According to r2SCAN+U, Ba2Ti6O13 (C2/m, no. 12) has a bulk/shear modulus ratio of 1.96, a longitudinal sound velocity v_L of 6.96 km s⁻¹, a transverse speed of sound of 3.83 km s⁻¹, an average sound velocity of 4.27 km s⁻¹, a T_D of 543 K and a minimum lattice thermal conductivity of 1.5 W/mK.

According to r2SCAN+U, Ta2VO6 (P-31m, no. 162) has a bulk/shear modulus ratio of 1.83, a longitudinal sound velocity v_L of 5.54 km s⁻¹, a transverse speed of sound of 3.12 km s⁻¹, an average sound velocity of 3.47 km s⁻¹, a T_D of 454 K and a minimum lattice thermal conductivity of 1.3 W/mK.

At the r2SCAN+U level, ScW4O12 (C2/m, no. 12) (remark: metallic, and in good metals electrons carry most of the heat) shows a bulk/shear modulus ratio of 1.60, a longitudinal sound velocity v_L of 6.12 km s⁻¹, a transverse speed of sound of 3.58 km s⁻¹, an average sound velocity of 3.97 km s⁻¹, a T_D of 510 K and a minimum lattice thermal conductivity of 1.4 W/mK.

According to DFT (r2SCAN), HoCdRhO4 (Imma) has a bulk/shear modulus ratio of 3.88, a longitudinal sound velocity v_L of 4.85 km s⁻¹, a transverse speed of sound of 2.13 km s⁻¹, an average sound velocity of 2.40 km s⁻¹, a T_D of 301 K and a minimum lattice thermal conductivity of 0.90 W/mK.

At the DFT (r2SCAN) level, Pd4Ag3 (I4/mmm, no. 139) (remark: metallic, and in good metals electrons carry most of the heat) shows a bulk/shear modulus ratio of 3.01, a longitudinal sound velocity v_L of 4.32 km s⁻¹, a transverse speed of sound of 2.07 km s⁻¹, an average sound velocity of 2.33 km s⁻¹, a T_D of 276 K and a minimum lattice thermal conductivity of 0.75 W/mK.

At the r2SCAN+U level, Nb3V(PO4)6 (P1) shows a bulk/shear modulus ratio of 1.73, a longitudinal sound velocity v_L of 6.42 km s⁻¹, a transverse speed of sound of 3.67 km s⁻¹, an average sound velocity of 4.07 km s⁻¹, a T_D of 501 K and a minimum lattice thermal conductivity of 1.3 W/mK.

At the DFT (r2SCAN) level, ScPt6Ga (P4/mmm, no. 123) (remark: metallic, and in good metals electrons carry most of the heat) shows a bulk/shear modulus ratio of 2.78, a longitudinal sound velocity v_L of 4.41 km s⁻¹, a transverse speed of sound of 2.18 km s⁻¹, an average sound velocity of 2.44 km s⁻¹, a T_D of 293 K and a minimum lattice thermal conductivity of 0.79 W/mK.

At the DFT (r2SCAN) level, Nb5Ga3B (P63/mcm) (remark: metallic, and in good metals electrons carry most of the heat) shows a bulk/shear modulus ratio of 1.45, a longitudinal sound velocity v_L of 6.61 km s⁻¹, a transverse speed of sound of 3.96 km s⁻¹, an average sound velocity of 4.38 km s⁻¹, a T_D of 522 K and a minimum lattice thermal conductivity of 1.3 W/mK.

According to DFT (r2SCAN), BaNd2ZnO5 (I4/mcm, no. 140) has a bulk/shear modulus ratio of 1.87, a longitudinal sound velocity v_L of 5.55 km s⁻¹, a transverse speed of sound of 3.10 km s⁻¹, an average sound velocity of 3.45 km s⁻¹, a T_D of 419 K and a minimum lattice thermal conductivity of 1.1 W/mK.

At the DFT (r2SCAN) level, BaLaMg2Ni (P4/mmm, no. 123) (remark: metallic, and in good metals electrons carry most of the heat) shows a bulk/shear modulus ratio of 1.59, a longitudinal sound velocity v_L of 3.84 km s⁻¹, a transverse speed of sound of 2.25 km s⁻¹, an average sound velocity of 2.49 km s⁻¹, a T_D of 241 K and a minimum lattice thermal conductivity of 0.49 W/mK.

At the DFT (r2SCAN) level, CrMn3Co4 (I4/mmm, no. 139) (remark: metallic, and in good metals electrons carry most of the heat) shows a bulk/shear modulus ratio of 1.53, a longitudinal sound velocity v_L of 6.15 km s⁻¹, a transverse speed of sound of 3.63 km s⁻¹, an average sound velocity of 4.03 km s⁻¹, a T_D of 526 K and a minimum lattice thermal conductivity of 1.4 W/mK.

According to DFT (r2SCAN), PtAu2Sn2Ge2 (C2/m, no. 12) (remark: metallic, and in good metals electrons carry most of the heat) has a bulk/shear modulus ratio of 3.01, a longitudinal sound velocity v_L of 3.47 km s⁻¹, a transverse speed of sound of 1.67 km s⁻¹, an average sound velocity of 1.87 km s⁻¹, a T_D of 203 K and a minimum lattice thermal conductivity of 0.50 W/mK.

According to DFT (r2SCAN), Sc3BO6 (Cmc21, no. 36) has a bulk/shear modulus ratio of 2.06, a longitudinal sound velocity v_L of 8.52 km s⁻¹, a transverse speed of sound of 4.62 km s⁻¹, an average sound velocity of 5.16 km s⁻¹, a T_D of 711 K and a minimum lattice thermal conductivity of 2.1 W/mK.

At the r2SCAN+rVV10 level, ZnInAlTeSe3 (P1, no. 1) shows a bulk/shear modulus ratio of 1.86, a longitudinal sound velocity v_L of 3.72 km s⁻¹, a transverse speed of sound of 2.08 km s⁻¹, an average sound velocity of 2.31 km s⁻¹, a T_D of 230 K and a minimum lattice thermal conductivity of 0.49 W/mK.

At the DFT (r2SCAN) level, ErCoGe (Pnma, no. 62) (remark: metallic, and in good metals electrons carry most of the heat) shows a bulk/shear modulus ratio of 1.44, a longitudinal sound velocity v_L of 4.49 km s⁻¹, a transverse speed of sound of 2.70 km s⁻¹, an average sound velocity of 2.98 km s⁻¹, a T_D of 344 K and a minimum lattice thermal conductivity of 0.83 W/mK.

At the DFT (r2SCAN) level, Mg2SnGeP4 (I-4) shows a bulk/shear modulus ratio of 2.08, a longitudinal sound velocity v_L of 5.85 km s⁻¹, a transverse speed of sound of 3.17 km s⁻¹, an average sound velocity of 3.53 km s⁻¹, a T_D of 367 K and a minimum lattice thermal conductivity of 0.83 W/mK.